First-principles data

At the r²SCAN level, K3U2TiS6 (C2/m) shows a V$_{zz}$(Ti) of -3.63 ×10²¹ V/m², an asymmetry parameter of the electric field gradient at Ti of 0.00, a Ti NQCC (absolute value) of 21.7 MHz and a highest ν$_{NQR}$(Ti) of 4.64 MHz.